crystal & space group & method & calculated least direct gap [eV] & calculated band gap with spin-orbit coupling [eV] \\
\hline
CsAlTiO$_{4}$ (cesium aluminum titanium oxide) & Imm2 & HSE06 & 5.84 & 5.79 \\